Calculated properties

We ran r2SCAN on the (100) surface of NdOs4B4 (space group P42/n) (ending in half a plane of Nd over Os) and found that its surface energy σ is 2.5 J m⁻².
We ran r2SCAN on the (061) surface of Ni5Cu7 (space group Cmmm) and found that its surface energy σ is 1.8 J m⁻².
We ran r2SCAN on the (010) Pb5 S1 Se2 Te2 surface (space group C2/m, monoclinic) (thickness t = 8.8 Å) and found that its surface energy σ is 0.3 J m⁻².
We ran r2SCAN on the (101) Al1 Cu1 Se4 Zn2 surface (space group I-42m, tetragonal) (terminated by half a layer of Cu, with Se beneath) and found that its surface energy σ is 0.5 J m⁻².
We ran r2SCAN on the (10-17) Li1 Mg1 Na1 Sb1 Se4 Tl1 surface (space group R3m, rhombohedral) and found that its surface energy σ is 0.3 J m⁻².
When the (010) Mg1 Te4 Y2 surface (space group C2/m, monoclinic) (thickness t = 4.3 Å) is calculated with SCAN+rVV10 (remark: doubtful: it includes the strain energy of another functional's geometry), the surface energy σ is 0.4 J m⁻².
When the (331) ordered Mg0.75Zn0.25Te surface (space group P-43m, cubic) is calculated with r2SCAN, the surface energy σ is 0.5 J m⁻².
We ran r2SCAN on the (10-11) C1 Ti6 surface (space group R-3, rhombohedral) and found that its surface energy σ is 2.0 J m⁻².
When the (001) Ag1 As1 Rb2 S4 surface (space group P-1, triclinic) (Ag-terminated, with 2 S beneath) is calculated with r2SCAN+rVV10, the surface energy σ is 0.4 J m⁻².
We ran r2SCAN on the (10-14) Cr7 Mo1 surface (space group R-3m, rhombohedral) (spin-restricted) and found that its surface energy σ is 3.5 J m⁻².
When the (001) surface of MgYPd (space group Pnma) (12.8 Å film) is calculated with r2SCAN, the surface energy σ is 1.2 J m⁻².
When the (11-20) Al1 Au1 S2 surface (space group P6_3/mmc, hexagonal) (Al1 Au1 S2-terminated, with Al1 Au1 S2 beneath) is calculated with r2SCAN, the surface energy σ is 0.5 J m⁻².
When the (011) surface of TaNbB2 (space group Pmn21) is calculated with r2SCAN, the surface energy σ is 3.6 J m⁻².
When the (100) C8 Hf5 U3 surface (space group C2/m, monoclinic) is calculated with PBEsol, the surface energy σ is 1.7 J m⁻².
We ran r2SCAN+rVV10 on the (111) Ba1 F1 Se1 surface (space group C2/m, monoclinic) (Se-terminated, with F beneath) and found that its surface energy σ is 0.5 J m⁻².
We ran r2SCAN on the (100) surface of Cu2SiO3 (space group C2/c) and found that its surface energy σ is 0.5 J m⁻².
We ran r2SCAN on the (221) surface of Bi3ScMo2O12 (space group C2/c) and found that its surface energy σ is 0.5 J m⁻².
We ran LDA on the (11-20) surface of Cs2AgAuTe2 (space group P-6m2) (9.5 Å film) (remark: doubtful: it includes the strain energy of another functional's geometry) and found that its surface energy σ is 0.3 J m⁻².
When the (112) Co1 Pt1 Sn4 surface (space group P4/mmm, tetragonal) (spin-restricted) is calculated with r2SCAN, the surface energy σ is 0.8 J m⁻².
We ran r2SCAN+rVV10 on the (1-11) surface of CdC12N2H10Br2 (space group P-1) (ending in 2 H over CdC12N2H6Br2) and found that its surface energy σ is 0.2 J m⁻².
We ran LDA on the (11-20) Ga1 H1 Si1 Sr1 surface (space group P3m1, trigonal) (thickness t = 8.3 Å) (remark: doubtful: it includes the strain energy of another functional's geometry) and found that its surface energy σ is 1.0 J m⁻².
When the (11-20) O6 Sn1 Sr4 surface (space group R-3c, rhombohedral) is calculated with r2SCAN, the surface energy σ is 0.9 J m⁻².
We ran r2SCAN on the (111) double perovskite LiBa2OsO6 surface (terminated by half a layer of Li, with BaO3 beneath) and found that its surface energy σ is 0.6 J m⁻².
We ran r2SCAN+rVV10 on the (10-1) Au1 Cr1 Te4 surface (space group P2/m, monoclinic) (terminated by half a layer of Cr, with Te beneath) and found that its surface energy σ is 0.6 J m⁻².